{"formula": "hexagonal diamond Si", "sg": "P63/mmc, hexagonal", "case": "(10-10) surface, Si termination above Si, from the bulk band edges", "xc": "HSE06", "conduction band minimum below the vacuum level [eV]": 3.87, "experimental value": "Si (cubic, Fd-3m): surface electron affinity = 4.05 eV"}
{"formula": "BiBr6CsIn2", "sg": "R3, rhombohedral", "xc": "HSE06", "computed band-gap energy [eV]": 2.26}
{"formula": "m-O2Zr", "case": "V_Zr", "xc": "HSE06", "remark": "the host may rearrange around v_Zr(-1); v_Zr can rearrange into a lower defect", "metastable (2−/1−) CTL above the VBM [eV]": 2.06, "metastable (2−/1−) CTL below the CBM [eV]": 3.15}
{"formula": "B6Ta2Ti3", "sg": "Cmmm, orthorhombic", "xc": "r2SCAN", "imaginary part of the interband dielectric function at 3 eV": 17, "imaginary part of the interband dielectric function at 5 eV": 11}
{"formula": "Hg3I2S2", "sg": "Imma, orthorhombic", "xc": "r2SCAN+rVV10", "electron effective mass along b [m0]": 0.24, "electron effective mass along [100] [m0]": 0.24, "electron effective mass me* along the c direction [m0]": 0.27}
{"formula": "KNpSeTe", "sg": "R3m, rhombohedral", "xc": "r2SCAN+rVV10", "cohesive energy [eV/atom]": 4.35, "crystallographic density Dx [g cm⁻³]": 5.94}
{"formula": "RhZn5Zr6", "sg": "Immm, orthorhombic", "xc": "r2SCAN", "bare plasma frequency ωpl [eV]": 2.02, "square root of the mean-square Fermi velocity [×10⁵ m/s]": 2.18, "λ × ρ0 [×10⁻¹⁶ Ω m²]": 28.6, "minimum plasma energy ħω_p [eV]": 1.85, "highest plasma frequency ωp in any direction [eV]": 2.25, "electrical resistivity times electron mean free path (ρ·λ) for transport along the best axis [×10⁻¹⁶ Ω m²]": 23.8}
{"formula": "C4Mn3O12Sr", "sg": "R32, rhombohedral", "xc": "r2SCAN+U", "Curie-Weiss temperature θCW [K]": -15}
{"formula": "trigonal HfSe2(0001) grown on orthorhombic Ta3N5(001)", "xc": "r2SCAN+rVV10", "W_sep [J m-2]": 0.457, "shortest interfacial contact distance [Å]": 2.95, "interface dipole [eV]": -0.0103}
{"formula": "Sr3Fe2RuO9", "sg": "P-3m1", "case": "(01-12) surface, ending in half a plane of O over SrRu0.5O (out of SrRuO), half a plane of O and SrFeO", "xc": "r2SCAN", "electron work function [eV]": 4.17}
{"formula": "BiO4Ru", "sg": "P21/c, monoclinic", "xc": "r2SCAN", "average volume per atom [Å³ per atom]": 12.6}
{"formula": "Ba6MgZn5", "sg": "Cmmm, orthorhombic", "xc": "r2SCAN", "reflectance dip wavelength [nm]": 660, "reflectance at the local minimum of the reflection spectrum [%]": 49}
{"formula": "Rh7Au", "sg": "Fm-3m", "xc": "LDA", "computed band-gap energy [eV]": 0.00}
{"formula": "glassy TeO2", "case": "K_i, arithmetic mean over sites", "xc": "r2SCAN", "remark": "the same calculation in HSE06 failed its lab check; a learned potential made the glass", "(0/1+) CTL above the VBM [eV]": 2.42}
{"formula": "AlF6LiPd", "sg": "P-31c, trigonal", "case": "absolute temperature 600 K", "xc": "r2SCAN", "κL,a [W m-1 K-1]": 3.2, "phonon thermal conductivity along b [W m-1 K-1]": 3.2, "lattice thermal conductivity κl in the c direction [W m-1 K-1]": 3.1}
{"formula": "BiF6RbTl2", "sg": "P21/c, monoclinic", "xc": "r2SCAN", "energy above the hull (EAH) [meV per atom]": 45, "cohesive energy [eV/atom]": 3.62, "crystallographic density Dx [g cm⁻³]": 6.35, "formation enthalpy with spin-orbit coupling [eV/atom]": -2.275}
{"formula": "rhombohedral Sb2Se3", "sg": "R-3m", "case": "(01-111) surface, ending in Se (out of SbSe) over Sb (out of SbSe) and Se", "xc": "r2SCAN+rVV10", "specific surface energy [J m-2]": 0.27}
{"formula": "BaCaFeO5Sr", "sg": "Imm2, orthorhombic", "xc": "PBEsol", "remark": "doubtful", "formation energy from the elements [eV/atom]": -2.43}
{"formula": "Ir3Mo", "sg": "P63/mmc, hexagonal", "case": "Ni_Ir, 1 in every 18 substituted", "xc": "r2SCAN+rVV10", "remark": "doubtful: it includes the strain energy of another functional's geometry", "energy of substitution [eV]": 0.60}
{"formula": "Zr3TaN2", "sg": "Cmcm", "case": "neutral N vacancy, N-rich", "xc": "r2SCAN", "defect formation enthalpy ΔHf [eV]": 3.64}
{"formula": "BaHfBi2", "sg": "R-3m", "case": "+1% biaxial strain in the (0001) plane", "xc": "HSE06", "lowest optical-branch frequency at the BZ center (negative for an imaginary mode) [cm⁻¹]": 69.88}
{"formula": "HfIn5", "sg": "Cmmm, orthorhombic", "xc": "vdW-DF3-opt2", "mean density of states in a window of roughly ±0.2 eV centred on EF [states/eV per atom]": 0.578}
{"formula": "La2Pt", "sg": "Pnma, orthorhombic", "xc": "PBEsol", "mean density of states in a window of roughly ±0.4 eV centred on EF [states/eV per atom]": 0.987}
{"formula": "H3KS2", "sg": "Cmc21, orthorhombic", "xc": "r2SCAN+rVV10 shifted to the HSE06 gap", "direct absorption edge (α = 1 μm⁻¹) [eV]": 4.89, "computed energy difference ΔE (absorption onset minus band gap) [eV]": 0.12, "direct absorption edge (α = 10 μm⁻¹) [eV]": 5.01, "coefficient of direct absorption for 589 nm light [per μm]": 0.00, "theoretical maximum power conversion efficiency of a 0.5 μm thick solar cell from direct absorption [%]": 0.0}
{"formula": "VP2O7", "sg": "P21", "xc": "r2SCAN+U", "modulus of rigidity [GPa]": 42, "modulus of elasticity [GPa]": 105}
{"formula": "Co3Ni6S8", "sg": "Imm2, orthorhombic", "xc": "r2SCAN", "magnetic polarization J [T]": 0.087, "spin polarization ratio at the Fermi level [%]": 35}
{"formula": "ZnZr5", "sg": "C2/m, monoclinic", "xc": "r2SCAN", "average volume per atom [Å³ per atom]": 21.4}
{"formula": "In3Ti", "sg": "I4/mmm, tetragonal", "xc": "PBEsol", "Debye temperature from elastic wave velocities [K]": 295.8}
{"formula": "hexagonal Co(10-10) grown on monoclinic BiS2(10-1)", "xc": "r2SCAN+rVV10", "shortest interfacial contact distance [Å]": 2.20, "interface dipole [eV]": -0.37}
{"formula": "Cu3IrY4", "sg": "Pmm2, orthorhombic", "xc": "r2SCAN", "total magnetic moment per atom [Bohr magnetons per atom]": 0.00}
{"formula": "Rh3Fe in contact with Al2O3", "xc": "r2SCAN", "remark": "a learned potential made the glass; this method failed a lab check: effective work function on HfO₂", "effective metal work function [eV]": 4.748}
{"formula": "AlCoTa4", "sg": "P4/mcc, tetragonal", "xc": "r2SCAN", "real part ε1 of the complex permittivity for 633 nm light": 3.2, "imaginary part of the dielectric constant at a wavelength of 633 nm": 26}